DFT results

La₂Pd₂Pt₄P (space group I4/mmm, No. 139) by r²SCAN => states at the Fermi level 0.39 per eV per atom
ZrNI (space group R-3m) by HSE06 with spin–orbit coupling => undoped Seebeck coefficient (a, 600 K) 110 μV/K, undoped Seebeck coefficient (a, 900 K) 46 μV/K, undoped Seebeck coefficient (c, 600 K) 788 μV/K, undoped Seebeck coefficient (c, 900 K) 529 μV/K
Ta(110) on Al2O3(100) (β-gallia structure) by r²SCAN+rVV10 => spacing 2.43 Å
W₂MoTe₄Se₂ (space group P3m1, No. 156) by r²SCAN+rVV10 => electron mass (in the ab plane) 0.31 m_e
HfZrRh (space group I4mm, No. 107) by r²SCAN => bulk modulus 148 GPa
ScCuIn (space group P6̄2m, No. 189) by r²SCAN => width of hyperbolic range 0.27 eV, mean interband ε2 from 800 to 2500 nm 36
Cd3SeS2 (space group Fdd2), interstitial S by r²SCAN+rVV10 with HSE06 band edges => zero phonon line (electron capture at charge +1) 1.47 eV, relaxation energy (electron capture at charge +1) 0.37 eV, mean phonon energy (electron capture at charge +1) 35 meV, lower bound on the Huang Rhys factor (electron capture at charge +1) 10.5, classical barrier to nonradiative capture (electron capture at charge +1) 0.81 eV, emission peak if radiative (electron capture at charge +1) 1.10 eV
RuPSe (space group P2₁/c, No. 14), I_Se by r²SCAN with HSE06 band edges => unpaired electrons (charge +1) 0.00, unpaired electrons (charge 0) 1, unpaired electrons (charge -1) 0.00
RhAgF₆ (space group R3̄, No. 148), Pb_Ag, on 1 of 4 sublattice sites by PBEsol => density of states within about 0.4 eV of the Fermi level 0.631 states/eV per atom, spin polarisation near the Fermi level -53.22 %, net spin moment of the cell 6.996 μB, largest spin moment on one atom 0.807 μB
TiRuIrGa (space group F4̄3m, No. 216), free holes by r²SCAN with spin–orbit coupling (remark: The undoped crystal's own electrons and holes change the coefficient by 10 μV/K or more up to 10¹⁹ per cm³ at 300 K, up to 10²⁰ at 600 K and up to 10²⁰ at 900 K, and the second set's often at heavier doping and lower temperature too. Those values hang on the gap, and on giving electrons and holes the same relaxation time. HSE06 gives these bands a gap of 0.52 eV) => highest power factor over relaxation time (with a coefficient of at least 100 microvolt per K, 300 K) 4.9 ×10¹⁰ W/(m K² s), highest power factor over relaxation time (with a coefficient of at least 100 microvolt per K, 600 K) 13 ×10¹⁰ W/(m K² s)
Te₂O₅ (space group P2₁, No. 4) by r²SCAN => lattice thermal conductivity in its best direction at 300 K by the Boltzmann equation in r2SCAN 9.05 W/(m K), rise in the lattice thermal conductivity in r2SCAN at 300 K with one isotope of each element 1.12 %
Cu₃TaSe₂S₂ (space group Cmm2, No. 35) by r²SCAN => nearest neighbours (Ta–S) 2.31 Å, nearest neighbours (Cu–S) 2.33 Å, nearest neighbours (Ta–Se) 2.44 Å
Hf₂ON₂ (space group P1, No. 1) by r²SCAN => elastic constant (C44) 110 GPa, elastic constant (C55) 106 GPa, elastic constant (C66) 106 GPa, elastic constant (C14) -0.8 GPa, elastic constant (C15) 0.3 GPa, elastic constant (C16) 0.2 GPa
La₂AgZn₃Al₄ (space group P4̄m2, No. 115) by r²SCAN => resistivity times mean free path along worst axis 20.8 ×10⁻¹⁶ Ω m²
orthorhombic perovskite TmNiO₃ by r²SCAN (remark: 4f moments left out) => largest atomic moment 1.32 μB, magnetisation 0.23 T, lead of parallel spins over the best other order 12 meV per magnetic atom
NbNi on amorphous SiO2 by r²SCAN (remark: a learned potential made the glass) => effective work function 4.10 eV, work function of the parted electrode 4.20 eV, unrelaxed work of separation 1.50 J/m²
Sr2Pt2Al3 (space group C2/m), (001) surface, 12.9 Å film by r²SCAN+SOC (remark: doubtful) => density of states within about 0.2 eV of the Fermi level 0.342 states/eV per atom
Zr₂Ni₄GaAl (space group P3̄m1, No. 164) by r²SCAN => wavelength (dip in reflectance) 660 nm, reflectance (dip in reflectance) 41 %
CaRh2O4 (space group Fd-3m), electrons by HSE06 with spin–orbit coupling => Seebeck coefficient at 900 K (doping 1e+18 per cm³) -771 μV/K, Seebeck coefficient at 900 K (doping 1e+19 per cm³) -573 μV/K, Seebeck coefficient at 900 K (doping 1e+20 per cm³) -375 μV/K, Seebeck coefficient at 900 K (doping 1e+21 per cm³) -185 μV/K
GaAs, Ga_As-Si_As associate by HSE06 => net spin moment (charge 0) 1 μB, net spin moment (charge -1) 0 μB, net spin moment (charge -2) 1 μB, net spin moment (charge -3) 0 μB
chalcopyrite CdSnAs₂, (110) plane strained biaxially by -0.8% by HSE06 => calculated band gap 0.32 eV; vs experimental value: unstrained CdSnAs2 (chalcopyrite, I-42d): band gap 0.26 eV
HfFeRuGa (space group I4̄m2, No. 119) by r²SCAN => field gradient Vzz (Ru) 0.25 ×10²¹ V/m², field gradient's asymmetry (Ru) 0.00, quadrupole coupling size (Ru) 2.81 MHz, highest NQR line (Ru) 0.842 MHz, field gradient Vzz (Ga) 0.24 ×10²¹ V/m², field gradient's asymmetry (Ga) 0.47
AlB2-type YB₂ (space group P6/mmm, No. 191) by optB88-vdW => energy of formation -0.71 eV/atom
PbBiO₂Cl (space group Cmcm, No. 63), (110)-oriented surface, 20.4 Å thin film by WC => surface electron affinity 3.25 eV
K₃Ag₃As₂ (space group R3̄m, No. 166) by r²SCAN+rVV10 => rms displacement at 298 K (K, c) 0.166 Å, rms displacement at 298 K (K, perpendicular to c) 0.164 Å, rms displacement at 298 K (Ag, c) 0.140 Å, rms displacement at 298 K (Ag, perpendicular to c) 0.127 Å, rms displacement at 298 K (As, c) 0.112 Å, rms displacement at 298 K (As, perpendicular to c) 0.131 Å
La2Ru2Ge (space group C2/c) by r²SCAN => energy of formation -0.50 eV/atom
BaHfF₆ (space group Cmme, No. 67) by GW (G0W0 from r²SCAN) => calculated least direct gap 11.67 eV, quasiparticle weight at valence top 0.80, quasiparticle weight at conduction bottom 0.87, calculated band gap with spin-orbit coupling 11.50 eV, calculated least direct gap with spin-orbit coupling 11.56 eV
Ni₂SnTe₃ (space group P3̄m1, No. 164) by r²SCAN+rVV10 => width of hyperbolic range 0.00 eV, mean interband ε2 from 800 to 2500 nm 44
KBeP (space group P63/mmc) by sX-LDA => calculated smallest direct gap 1.429 eV
SrZnO₂ (space group Pnma, No. 62), (001)-oriented surface, O-terminated, with SrZn beneath by r²SCAN => filled surface states above valence top 0.31 eV, tensile surface stress averaged over directions -1.3 N/m
Ca₂SiS₄ (space group Pnma, No. 62), V_Si⁰, Si-rich regime by r²SCAN => change of net moment 0.0 μB
Ba₆Mg₇H₂₆ (space group Immm, No. 71), 300 K by r²SCAN => frequency below which heat is carried in 100 nm grains (50%) 54 cm-1, frequency below which heat is carried in 100 nm grains (90%) 285 cm-1